Calculated properties

formula; space group; theory; remark; result
BeCdSn2Bi4; I-4; SG4; -; "volume of the conventional unit cell (16 atoms) 536.8 Å³; volume per atom 33.55 Å³"
Cs2CdNiF6; Fm-3m; r²SCAN; not the ground state; "cell volume V 643.5 Å³; number of formula units Z 4"
CuSeS3; P3m1; r2SCAN+rVV10; -; volume of the unit cell (Z = 1) 98.90 Å³
V7In; I4/mmm; GGA-PBEsol; -; "volume of the conventional unit cell 222.2 Å³; number of formula units Z 2"
Ba3Ag3Al8; Immm; r²SCAN; -; "cell volume V 690.5 Å³; number of formula units Z 2; volume per atom 24.66 Å³"
La2EuPt3Pb3; Amm2; r²SCAN; -; "volume of the conventional unit cell 445.3 Å³; number of atoms in the cell 18"
RbKHgSb; F-43m; MS-B86bl; -; "unit cell volume 577.1 Å³; number of atoms in the cell 16; volume per atom 36.07 Å³"
Mg2STe; I-42d; r²SCAN; -; "cell volume V 442.9 Å³; number of formula units Z 4; volume per atom 27.68 Å³"
Y2AuGe2; C2/m; r²SCAN; -; "cell volume 428.4 Å³; number of atoms in the cell 20"
rock-salt YN; Fm-3m; r²SCAN; -; "cell volume 117.4 Å³; number of atoms in the cell 8; volume per atom 14.67 Å³"
Pb2HfTiO6; I4mm; r²SCAN; -; unit cell volume (20 atoms) 267.6 Å³
HfZrO4; Pc; GGA-PBE; -; "unit cell volume (12 atoms) 137.1 Å³; volume per atom 11.43 Å³"
Cu2CaCl4; P-42m; r2SCAN+D3(BJ); -; "volume of the conventional unit cell 168.8 Å³; number of formula units Z 1"
Ge3Si3N8; Pm; PET-OMat-S+D3(BJ) (machine-learned potential); -; "unit cell volume 160.1 Å³; number of formula units Z 1; volume per atom 11.43 Å³"
ZnB2GeO6; R-3; r²SCAN; -; conventional cell volume (hexagonal axes, 30 atoms) 262.1 Å³
HfTi3Rh4Si4; Pm; r²SCAN; -; "volume of the unit cell 176.0 Å³; number of formula units Z 1"
hcp V; -; r²SCAN; -; "cell volume 27.32 Å³; number of atoms in the cell 2; volume per atom 13.66 Å³"
Cu3GeN; Pm-3m; r²SCAN; -; volume of the conventional unit cell (5 atoms) 62.15 Å³
Fe3Al; P4/mmm; r²SCAN; -; cell volume (4 atoms) 48.84 Å³
Ba2Li3Ge; R-3m; GGA-PBEsol; -; "volume of the unit cell (hexagonal axes) 486.8 Å³; number of formula units Z 3; volume per atom 27.04 Å³"
Al8N4As3P; Cm; r²SCAN; -; "cell volume 487.4 Å³; number of atoms in the cell 32"
La3AuGa3; C2/m; r²SCAN; -; cell volume (Z = 4) 732.5 Å³
Ta5Ru6Sn; P2/m; r²SCAN; -; "volume of the conventional unit cell 189.4 Å³; number of atoms in the cell 12"
BaSr3Zr4O12; Pm; rigid-ion Morse (force field); doubtful; unit cell volume (20 atoms) 285.6 Å³